Q: What does r2SCAN give for Hf4 Ir1 Pd3 (space group Pm, no. 6)?
A: The energy above hull is 1 meV/atom, the cohesive energy is 6.40 eV/atom, the states at Fermi level is 0.69 per eV per atom, the unenhanced Sommerfeld coefficient is 12.96 mJ/(mol K²), the density is 13.84 g/cm³ and the formation energy with spin-orbit coupling is -0.791 eV/atom.

Task: estimate the r2SCAN result for Ag2 Ca1 La3 (space group Pmc2$_{1}$, no. 26).
Answer: energy above hull 23 meV/atom, cohesive energy 3.45 eV/atom, states at Fermi level 1.08 per eV per atom, unenhanced Sommerfeld coefficient 15.36 mJ/(mol K²) and density 5.97 g/cm³

Q: What does PBEsol+DMFT give for Ca1 N1 Ni1 (space group P4/mmm, no. 123) (uniaxial strain ε = +0.8% along [001])?
A: The electronic heat capacity coefficient γ is 5.652 mJ/(mol K²).

Task: estimate the r2SCAN result for Sr4NF5 (space group Immm).
Answer: isochoric heat capacity (50 K) 52 J/(mol K), isochoric heat capacity (100 K) 132 J/(mol K), isochoric heat capacity (200 K) 204 J/(mol K), isochoric heat capacity (298 K) 227 J/(mol K), isochoric heat capacity (600 K) 243 J/(mol K) and isochoric heat capacity (1000 K) 247 J/(mol K)

Q: What does PBEsol+DMFT give for Mo1 O4 Pt1 (space group P2/c, no. 13)?
A: The electronic heat capacity coefficient γ is 6.966 mJ/(mol K²).

Q: What does r2SCAN give for Co1 Pr1 Si1 (space group P4/nmm, no. 129)?
A: The energy above hull is 0.0 meV/atom, the states at Fermi level is 0.31 per eV per atom, the unenhanced Sommerfeld coefficient is 2.22 mJ/(mol K²), the density is 6.47 g/cm³ and the net moment without 4f moments is 0.00 μB per formula unit.

Task: estimate the r2SCAN result for La4 Ru1 Sn1 (space group C2/c, no. 15).
Answer: energy above hull 69 meV/atom, cohesive energy 4.71 eV/atom, states at Fermi level 0.78 per eV per atom, unenhanced Sommerfeld coefficient 10.98 mJ/(mol K²), density 6.77 g/cm³ and formation energy with spin-orbit coupling -0.498 eV/atom

Q: What does r2SCAN give for Co2 Fe1 N1 Rh1 (space group P4/mmm, no. 123)?
A: The energy above hull is 56 meV/atom, the cohesive energy is 4.92 eV/atom, the states at Fermi level is 0.60 per eV per atom, the unenhanced Sommerfeld coefficient is 7.10 mJ/(mol K²) and the density is 8.88 g/cm³.

Task: estimate the r2SCAN+rVV10 result for a-Ta-Ti-La-O (cation ratio Ta:Ti:La = 50:30:20) (remark: a learned potential made the glass).
Answer: vibrational entropy at 300 K 2.44 k_B per atom and zero-point energy 69.6 meV/atom

Q: What does r2SCAN give for TiAlGe (space group P4/nmm)?
A: The energy above hull is 49 meV/atom, the cohesive energy is 4.50 eV/atom, the states at Fermi level is 0.49 per eV per atom, the unenhanced Sommerfeld coefficient is 3.45 mJ/(mol K²) and the density is 4.91 g/cm³.

Task: estimate the r2SCAN result for La2 Mg1 Pt4 Sb3 (space group P$\bar{4}$m2, no. 115).
Answer: energy above hull 49 meV/atom, cohesive energy 5.03 eV/atom, states at Fermi level 0.46 per eV per atom, unenhanced Sommerfeld coefficient 10.8 mJ/(mol K²), density 10.76 g/cm³ and formation energy with spin-orbit coupling -1.006 eV/atom

Task: estimate the r2SCAN+rVV10, quasi-harmonic to first order, at constant pressure, with the electrons' part, if any result for K4 Se1 Te1 (space group P4/mmm, no. 123).
Answer: heat capacity at constant pressure at 300 K by r2SCAN 150.6 J/(mol K)

Task: estimate the r2SCAN result for YCuAl (space group P-62m).
Answer: isochoric heat capacity (50 K) 19.5 J/(mol K), isochoric heat capacity (100 K) 46.5 J/(mol K), isochoric heat capacity (200 K) 65.4 J/(mol K), isochoric heat capacity (298 K) 70.2 J/(mol K), isochoric heat capacity (600 K) 73.8 J/(mol K) and isochoric heat capacity (1000 K) 74.4 J/(mol K)

Q: What does r2SCAN give for Al4 Ni5 Zr1 (space group P4/mmm, no. 123)?
A: The energy above hull is 59 meV/atom, the cohesive energy is 4.93 eV/atom, the states at Fermi level is 0.57 per eV per atom, the unenhanced Sommerfeld coefficient is 13.5 mJ/(mol K²) and the density is 6.51 g/cm³.

Q: What does r2SCAN+rVV10 give for a-La0.61Al0.39O1.186N0.209 (remark: a learned potential made the glass)?
A: The vibrational entropy at 300 K is 2.65 k_B per atom and the zero-point energy is 64.7 meV/atom.

Q: What does r2SCAN give for Y8PtZn2 (space group C2/m)?
A: The energy above hull is 67 meV/atom, the cohesive energy is 4.14 eV/atom, the states at Fermi level is 0.74 per eV per atom, the unenhanced Sommerfeld coefficient is 19.1 mJ/(mol K²), the density is 5.80 g/cm³ and the formation energy with spin-orbit coupling is -0.354 eV/atom.

Task: estimate the r2SCAN+U, harmonic, at constant volume result for Au3 Ni1 O6 (space group P3$_{1}$21, no. 152).
Answer: harmonic heat capacity at 298 K by r2SCAN+U 185 J/(mol K)

Q: What does r2SCAN give for Hf1 In1 Nb2 (space group P4/mmm, no. 123)?
A: The energy above hull is 47 meV/atom, the cohesive energy is 5.50 eV/atom, the states at Fermi level is 0.97 per eV per atom, the unenhanced Sommerfeld coefficient is 9.20 mJ/(mol K²), the density is 10.16 g/cm³ and the formation energy with spin-orbit coupling is -0.095 eV/atom.

Q: What does r2SCAN give for Heusler Co$_{2}$HfSn (space group Fm$\bar{3}$m, no. 225)?
A: The energy above hull is 0.0 meV/atom, the cohesive energy is 5.16 eV/atom, the states at Fermi level is 0.18 per eV per atom, the unenhanced Sommerfeld coefficient is 1.72 mJ/(mol K²), the density is 11.45 g/cm³ and the formation energy with spin-orbit coupling is -0.390 eV/atom.
As measured, it has a density of 11.56 g/cm³ (AlCu2Mn type, X-ray density).

Task: estimate the r2SCAN result for Cu1 La2 Rh3 Sn4 (space group P$\bar{4}$m2, no. 115).
Answer: energy above hull 27 meV/atom, cohesive energy 4.83 eV/atom, states at Fermi level 0.67 per eV per atom, unenhanced Sommerfeld coefficient 15.7 mJ/(mol K²), density 8.53 g/cm³ and formation energy with spin-orbit coupling -0.715 eV/atom

Task: estimate the r2SCAN result for Fe15 Si1 (space group Pm$\bar{3}$m, no. 221).
Answer: energy above hull 0.0 meV/atom, cohesive energy 4.73 eV/atom, states at Fermi level 0.51 per eV per atom, unenhanced Sommerfeld coefficient 19.2 mJ/(mol K²) and density 7.72 g/cm³

Task: estimate the r2SCAN result for Cu$_{6}$CmO$_{8}$Cl (space group Fm$\bar{3}$m, no. 225).
Answer: energy above hull 0.0 meV/atom, cohesive energy 4.41 eV/atom, states at Fermi level 0.14 per eV per atom, unenhanced Sommerfeld coefficient 0.40 ×10⁻⁴ k_B/K per atom, density 6.64 g/cm³ and net moment 7 μB per formula unit

Task: estimate the PBEsol+DMFT result for Ir1 Pd6 Pt1 (space group P4/mmm, no. 123).
Answer: electronic heat capacity coefficient γ 33.712 mJ/(mol K²)

Task: estimate the r2SCAN result for Sc3 Zr13 (space group Amm2, no. 38).
Answer: energy above hull 21 meV/atom, cohesive energy 5.38 eV/atom, states at Fermi level 0.72 per eV per atom, unenhanced Sommerfeld coefficient 27.4 mJ/(mol K²) and density 5.81 g/cm³